Calculated properties

barium magnesium germanide BaMg₂Ge₂, (100)-oriented slab, thickness of about 9 Å, with substitution of the outermost Mg by Cd
functional: GGA-PBEsol
N(E) within ~0.2 eV of E_F: 0.369 states/eV per atom

HfTi₂NiPd₃As₄ (No. 6)
functional: HSE
calculated energy band gap: 0.00 eV

calcium scandium oxide CaSc₄O₆ (No. 12)
functional: r²SCAN
average volume per atom: 12.1 Å^3/atom

AgTaO3 (R3c)
functional: r²SCAN
remark: without LO-TO splitting
ω_max(Γ): 927 cm⁻¹

K3CeNb2O8 (P-3m1)
functional: r2SCAN+U
distance between the nearest niobium and oxygen atoms: 1.79 Å
distance between the nearest cerium and oxygen atoms: 2.37 Å
distance between the nearest potassium and oxygen atoms: 2.48 Å

ZnSbAs (P213), at 1 GPa
functional: GGA-PBEsol
average volume per atom: 21.1 Å^3/atom

NaPb2AcSe4 (I4/mmm)
functional: r2SCAN+rVV10
specific heat c_v at 298 K: 0.199 J/(g K)

Ce5CuSn3 (P63/mcm)
functional: r²SCAN
E_form: -0.63 eV per atom

Li2ScO6I (R-3), at 8 GPa
functional: vdW-DF-C09
calculated energy band gap: 1.96 eV

Pd4Au3Zn (I4/mmm)
functional: r²SCAN
N(E_F) including spin-orbit coupling: 0.51 per eV per atom

YCu4Al (Cmmm)
functional: r²SCAN
free-carrier plasma frequency: 6.1 eV
rms Fermi velocity: 0.68 ×10⁶ m/s
N(E_F) for both spins: 0.46 per eV per atom
λ_ep: 0.33
electron-phonon coupling parameter for transport: 0.34
phonon energy ħω where cumulative λ_tr(ω) reaches λ_tr/2: 15 meV

IrCu₂Al₄ intermetallic (No. 65), P = 1.5 GPa
functional: r²SCAN
cell length a: 6.064 Å
unit cell dimension b: 8.065 Å
cell parameter along the c axis: 4.062 Å
crystallographic density D_x: 7.143 g/cc
average distance from each atom to its closest neighbor: 2.519 Å
smallest first-neighbour distance of copper: 2.516 Å